crystal & space group & case & method & remark & result & experiment \\
\hline
Ga4 La1 Ni1 Rh2 & R$\bar{3}$m, #166 & $\mathrm{Ga_{Ni}}^{0}$ center, 32 atoms per supercell & r2SCAN & - & average DOS within approximately ±0.4 eV of the Fermi level 0.465 states/eV per atom & - \\
TiC on InP(001) & - & - & r2SCAN & - & areal energy density of the interface 0.72 J m⁻² & - \\
RuRhZnSn & F-43m & Al substituting for Zn, 1 in 8 & r2SCAN & - & average DOS within approximately ±0.4 eV of the Fermi level 0.286 states/eV per atom & - \\
O3 Pd1 Se1 & C2/m, #12 & $\mathrm{Li_{i}}$ center, host decomposition products as atomic reservoirs & r²SCAN+rVV10 with HSE06 band edges & further charges may be stable & E$_{form}$ (E$_{F}$ at midgap) 1.26 eV & - \\
Ir3 Ru1 V4 & Pmc2$_{1}$, #26 & 99Ru Mössbauer resonance & r2SCAN & - & Ru IS vs. Ru metal 0.01 mm/s; Mössbauer quadrupole coupling of ruthenium 0.15 mm/s; V$_{zz}$ at the Ru nucleus 1.87 ×10²¹ V/m²; η of the EFG at Ru 0.29 & - \\
Al2 As1 In3 N4 & Imm2, #44 & -0.8% (001) biaxial strain & r2SCAN & - & volume per atom 15.3 A^3/atom & - \\
Ag1 F6 Zr1 & P$\bar{1}$, #2 & - & r2SCAN & - & 4d orbital population per Ag atom (occupied states) 9.2; mean energy of the filled silver 4d states measured from the valence band edge -2.17 eV; 4d orbital population per Zr atom (occupied states) 1.5; mean energy of the filled zirconium 4d states measured from the valence band edge -3.82 eV; 2p orbital population per F atom (occupied states) 5.6; mean energy of the filled fluorine 2p states measured from the valence band edge -2.94 eV & - \\
O6 Ru2 W1 & P2/c, #13 & - & r2SCAN & - & volume per atom 10.5 A^3/atom & - \\
Ni6 Ru1 Zn1 (103) & I4$_{1}$/amd, #141 & - & r2SCAN & - & surface formation energy 2.21 J m⁻² & - \\
Be1 Cd4 S5 & I$\bar{4}$, #82 & - & MACE-MPA-0 (machine-learned potential) & - & lowest ω$_{opt}$(Γ) (< 0 if imaginary) 60.71 cm-1 & - \\
Gd2 Tl1 (10$\bar{1}$0) & P6$_{3}$/mmc, #194 & outermost layer half a plane of Gd, subsurface GdTl & r2SCAN & - & out-of-plane displacement of outer gadolinium atoms (positive away from the slab centre) -0.24 Å & - \\
10H-SiC & P3m1 & -0.5% biaxial strain in the (10-10) plane & r2SCAN & - & ε$_{s}$ 9.9 & unstrained SiC (4H, P63mc): static permittivity = 10.1 \\
Pt5 Rh2 & C2/m, #12 & - & r2SCAN & - & T$_{Curie}$ 437 K; mean-field estimate of the ordering temperature 618 K; θ$_{CW}$ 559 K; width of the magnon spectrum 934 meV & - \\
Ru3 Te4 & R$\bar{3}$m, #166 & - & rev-vdW-DF2 & - & average DOS within approximately ±0.2 eV of the Fermi level 0.789 states/eV per atom & - \\
gamma′-Ni$_{3}$Al & Pm$\bar{3}$m, #221 & +2% (001) biaxial strain & PET-OMat-S (machine-learned potential) & - & volume per atom 11.4 A^3/atom & - \\
defect chalcopyrite CdGa$_{2}$S$_{4}$ & I$\bar{4}$, #82 & - & PBE+D3 & - & calculated smallest direct gap 2.23 eV & smallest direct gap = 3.25 eV (thiogallate, 300 K, forbidden transition, optical) \\
In9 Mg2 Sn1 & P4/mmm, #123 & - & r2SCAN & - & B$_{0}$ 45 GPa & - \\
H1 O7 P2 Tl1 & P2$_{1}$/c, #14 & electrons as charge carriers & r²SCAN + spin-orbit coupling & - & Seebeck coefficient α for a doping density of 1e+18/cm³ at 900 K -564 μV K⁻¹; Seebeck coefficient α for a doping density of 1e+19/cm³ at 900 K -368 μV K⁻¹; Seebeck coefficient α for a doping density of 1e+20/cm³ at 900 K -182 μV K⁻¹ & - \\
C$_{13}$H$_{11}$Cl$_{2}$N$_{3}$O$_{3}$ & P2$_{1}$, #4 & - & r²SCAN + spin-orbit coupling & - & hole-band spin splitting 0.00 meV; conduction-band spin splitting 0.00 meV & - \\
Sc3RhB7 & Cmcm & - & r2SCAN & - & lightness in the CIE L*a*b* color space 72; CIELAB a* 0.00; CIELAB b* 1; CIELAB chroma C* 1 & - \\
B1 Bi2 Sc6 & Fm$\bar{3}$m, #225 & - & r2SCAN & - & D(E$_{F}$) 0.65 per eV per atom & - \\
Ag1 Al1 Sc1 & P$\bar{6}$m2, #187 & Sc 2p3/2 core level & HSE06 & - & E$_{B}$ referred to the Fermi level 398.02 eV & - \\
BiInO4 & Cmmm & - & r2SCAN & - & mass density 8.01 g/cm³; formation energy with respect to competing phases 30 meV per atom; E$_{coh}$ 3.95 eV/atom & - \\
Mg1 P4 Si2 Zn1 & I$\bar{4}$, #82 & - & r2SCAN & signs depend on the cell's orientation & nonlinear optical coefficient d$_{14}$ 48.5 pm/V; nonlinear optical coefficient d$_{31}$ 3.03 pm/V & - \\
Ge2 Si1 & Imm2, #44 & under uniaxial strain of -1.5% in the [001] direction & TM & - & strain energy E$_{s}$ 1.926 meV per atom; uniaxial stress σ (positive in tension) -1.320 GPa & - \\
rhombohedral KLaO$_{2}$(0001) deposited on tetragonal CuGaS$_{2}$(101) & - & - & r²SCAN+rVV10 with HSE06 band edges & - & valence band offset (KLaO$_{2}$ relative to CuGaS$_{2}$) 1.35 eV; conduction band offset (KLaO$_{2}$ relative to CuGaS$_{2}$) 4.30 eV & - \\
I6 Pt1 Rb2 & Fm$\bar{3}$m, #225 & - & r²SCAN + spin-orbit coupling & The undoped crystal's own electrons and holes change the coefficient by 10 μV/K or more up to 10¹⁹ per cm³ at 600 K and up to 10²⁰ at 900 K, and the second set's often at heavier doping and lower temperature too. Those values, of which some even have their sign reversed, hang on the gap, and on giving electrons and holes the same relaxation time. r2SCAN usually makes a gap too narrow. HSE06 gives these bands a gap of 0.91 eV & S (undoped, τ ∝ 1/DOS, 300 K) -612 μV K⁻¹; S (undoped, τ ∝ 1/DOS, 600 K) -357 μV K⁻¹; S (undoped, τ ∝ 1/DOS, 900 K) -262 μV K⁻¹ & - \\
Na$_{2}$S$_{4}$O$_{6}$·2H$_{2}$O & C2, #5 & - & r2SCAN & - & phonon cut-off frequency ν$_{max}$ 3746 cm-1; highest long-wavelength LO phonon frequency ω$_{LO}$ 3737 cm-1; centroid of the phonon DOS 690 cm-1; Debye temperature from the mean phonon frequency 1324 K; largest phonon band gap 1999 cm-1; zero-point energy correction 128.3 meV per atom & - \\
Ca2 Se4 Sn1 Sr1 & P2/m, #10 & - & r²SCAN+rVV10 shifted to the HSE06 gap & - & principal refractive index at 589 nm (11° from a) 2.83; refractive index for 589 nm light polarised parallel to the b-axis 2.88; principal index of refraction at λ = 589 nm with vibration direction 30° from c 2.90 & - \\
Ga2 Mn1 O6 Sr1 & P2$_{1}$/c, #14 & - & r²SCAN+U & the magnetic order is undecided & net magnetic moment μ 0.00 μ_B/atom & - \\
Al3 C4 Sc5 & P4/mbm, #127 & - & r2SCAN & - & ΔH$_{f}$ -0.65 eV/atom & - \\
ScAuSi & P-6m2 & - & HSE06 + spin-orbit coupling & - & Seebeck tensor component S$_{aa}$ at 300 K without doping 8 μV K⁻¹; Seebeck tensor component S$_{aa}$ at 600 K without doping 13 μV K⁻¹; Seebeck tensor component S$_{aa}$ at 900 K without doping 22 μV K⁻¹; Seebeck coefficient S$_{c}$ of the undoped material at 300 K -38 μV K⁻¹; Seebeck coefficient S$_{c}$ of the undoped material at 600 K -64 μV K⁻¹; Seebeck coefficient S$_{c}$ of the undoped material at 900 K -67 μV K⁻¹ & - \\